Simulation summary

crystal  space group  theory  isochoric molar heat capacity at 50 K [J/(mol K)]  isochoric molar heat capacity at 100 K [J/(mol K)]  isochoric molar heat capacity at 200 K [J/(mol K)]  isochoric molar heat capacity at 298 K [J/(mol K)]  isochoric molar heat capacity at 600 K [J/(mol K)]  isochoric molar heat capacity at 1000 K [J/(mol K)]
Rb2As3  Fmmm  r²SCAN+rVV10  68.5  98.5  116.0  120.5  123.5  124.5
Fe2SeS  P4mm  r²SCAN+rVV10  23.6  53.6  82.0  91.2  97.6  98.8